cubic W [Fd-3m] was studied in DFT-r2SCAN, where its volume of the conventional unit cell equals 398.6 Å³ and its number of atoms in the cell equals 24. tetragonal KLiNaNiO2 [I-4m2] was studied in DFT-PBEsol, where its unit cell volume (Z = 2) equals 174.9 Å³. Within DFT-PBEsol, Ga2SbN2As [P3m1] is found to have a cell volume of 102.5 Å³, a number of formula units Z of 1 and a volume per atom of 17.09 Å³. Within vdW-DF, monoclinic Al3As2GaP2 [Pm] is found to have a cell volume V (8 atoms) of 185.5 Å³ and a volume per atom of 23.19 Å³. Within DFT-r2SCAN, Dion–Jacobson layered perovskite CsLaNb2O7 is found to have a volume of the unit cell (11 atoms) of 172.8 Å³. AgInF4 [Cmmm] was studied in DFT-r2SCAN, where its volume of the conventional unit cell (Z = 2) equals 193.1 Å³. tetragonal CaGa7MgSr [P-4m2] was studied in PET-OMat-S (machine-learned potential), where its cell volume V equals 434.2 Å³ and its number of atoms in the cell equals 20. Within TPSS, MgCa [Pm-3m] is found to have a unit-cell volume (Z = 1) of 62.20 Å³. Within DFT-r2SCAN, orthorhombic S3Sc4 [Cmmm] is found to have a volume of the unit cell of 269.3 Å³ and a number of formula units Z of 2. Within EAM (force field), tetragonal AgAl3 [P4/mmm] is found to have a cell volume V (4 atoms) of 66.60 Å³. Within DFT (LDA), rhombohedral InSbSe3 [R3m] is found to have a unit cell volume (hexagonal axes, 15 atoms) of 357.2 Å³ and a volume per atom of 23.82 Å³. TaAlB4 [Pmmm] was studied in DFT-PBE, where its unit cell volume (6 atoms) equals 53.19 Å³. tetragonal AsAu5Ni [P4/mmm] was studied in HISS (remark: doubtful: it relaxed to a cell whose proportions differ from the given one's by over 8%), where its cell volume V (Z = 1) equals 123.3 Å³ and its volume per atom equals 17.61 Å³. Within DFT-r2SCAN, orthorhombic Al10Fe2La [Cmcm] is found to have a unit-cell volume of 828.9 Å³ and a number of formula units Z of 4. rhombohedral AsF6Tl [R-3] was studied in DFT-r2SCAN, where its unit-cell volume (hexagonal axes) equals 364.0 Å³, its number of atoms in the cell equals 24 and its volume per atom equals 15.17 Å³. Within DFT-r2SCAN, cubic Ga5O12Sc3 [Ia-3d] is found to have a volume of the unit cell (Z = 8) of 1706 Å³ and a volume per atom of 10.66 Å³. rock salt BaTe [Fm-3m] was studied in r2SCAN+rVV10, where its unit-cell volume equals 345.3 Å³, its number of formula units Z equals 4 and its volume per atom equals 43.16 Å³. Within r2SCAN+rVV10+SOC, trigonal S2SeTeTi2 [P3m1] is found to have a unit cell volume of 130.9 Å³, a number of formula units Z of 1 and a volume per atom of 21.82 Å³. Ag6SiSb [Pmm2] was studied in DFT-PBE, where its volume of the unit cell equals 149.8 Å³, its number of formula units Z equals 1 and its volume per atom equals 18.72 Å³. orthorhombic BaO6SrZr2 [Amm2] was studied in rigid-ion Morse (force field) (remark: doubtful), where its conventional cell volume equals 291.6 Å³ and its number of atoms in the cell equals 20. Within DFT-r2SCAN, trigonal BiO9Ta3 [P-3m1] is found to have a conventional cell volume of 367.9 Å³ and a number of formula units Z of 2. Within r2SCAN+D4, trigonal GaGe2Si15Te2 [P-3m1] is found to have a unit cell volume (Z = 4) of 1745 Å³. monoclinic Br6Cd2Sr [C2/m] was studied in rev-vdW-DF2, where its conventional cell volume equals 565.6 Å³ and its number of atoms in the cell equals 18. tetragonal Pb2Ta [I4/mmm] was studied in DFT-r2SCAN, where its cell volume (Z = 2) equals 164.4 Å³ and its volume per atom equals 27.40 Å³. cubic LiRuZn2 [Fm-3m] was studied in PET-OMAD-S (machine-learned potential), where its volume of the conventional unit cell equals 208.0 Å³ and its number of formula units Z equals 4. monoclinic Br2CN2Pb2 [C2/m] was studied in DFT-PBEsol, where its unit cell volume (Z = 2) equals 315.5 Å³. Within DFT-r2SCAN, HgZn3STe3 [R3m] is found to have a unit cell volume (hexagonal axes) of 668.3 Å³ and a number of atoms in the cell of 24. Within DFT-HSE06, tetragonal AgAl3Ba [I4mm] is found to have a cell volume V of 235.1 Å³ and a number of formula units Z of 2. Within PET-OMAD-S (machine-learned potential), tetragonal GeHfTa [P4/nmm] is found to have a unit cell volume (6 atoms) of 107.6 Å³. trigonal MoO6Sn2 [P321] was studied in r2SCAN+U, where its cell volume equals 318.3 Å³ and its number of formula units Z equals 3. hexagonal HfSc3 [P63/mmc] was studied in DFT-PBE, where its cell volume V (Z = 2) equals 190.6 Å³ and its volume per atom equals 23.82 Å³. Within DFT (LDA), LaAlSi [I41md] is found to have a volume of the conventional unit cell of 262.0 Å³ and a number of atoms in the cell of 12.